DFT results

Sc2Mg6N in R-3m by r2SCAN meta-GGA → bulk modulus K 55 GPa
PbTm2Se4 in Pnma by HSE06 hybrid DFT (remark: 4f levels left out) → calculated electronic band gap 2.6 eV
GeSbSe glass (atomic ratio Ge:Sb:Se = 13:5:82) by r2SCAN+rVV10 (remark: a learned potential made the glass) → average BEC of Ge 2.34 e, average BEC of Sb 2.52 e, average BEC of Se -0.52 e
trigonal CaF6MgSr in P-31c, No. 163, conduction electrons by HSE06 + spin-orbit coupling → thermoelectric power at room temperature and a carrier density of 1e+18 cm⁻³ -418 μV/K, thermoelectric power at room temperature and a carrier density of 1e+19 cm⁻³ -224 μV/K, thermoelectric power at room temperature and a carrier density of 1e+20 cm⁻³ -72 μV/K
tetragonal AsHNiSr in P4/nmm, No. 129 by r2SCAN meta-GGA → unscreened free-carrier plasma energy ħω_p 3.87 eV, minimum unscreened plasma energy over polarizations 0.70 eV, energy of the lowest plasmon mode 1.34 eV, width of the transparency window above the plasmon 0.00 eV, solar-weighted absorptance of an optically thick sample 60 %, daylight transmission at 10 nm thickness 56 %
monoclinic BaHf2O5 in C2/m, No. 12, P at the O position (site 5 of 8), 1 in every 30 substituted by r2SCAN meta-GGA (remark: doubtful) → substitution energy E_sub 6.7 eV
triclinic Nb6Ta2W in P-1, No. 2 by r2SCAN meta-GGA → Vzz(Ta) 2.63 ×10²¹ V/m², Ta-site field-gradient asymmetry parameter 0.40, Ta quadrupolar coupling constant CQ (absolute value) 201 MHz, highest ν_NQR(Ta) 42.4 MHz, Vzz(W) -8.08 ×10²¹ V/m², W-site field-gradient asymmetry parameter 0.24
CsKCd2BiSb in P3m1 by r2SCAN+rVV10 → Cs 5p orbital occupancy per atom 6.0, centre of gravity of the occupied Cs 5p states with respect to the Fermi energy -9.45 eV, K 3p orbital occupancy per atom 6.0, centre of gravity of the occupied K 3p states with respect to the Fermi energy -14.62 eV, Cd 4d orbital occupancy per atom 10, centre of gravity of the occupied Cd 4d states with respect to the Fermi energy -9.03 eV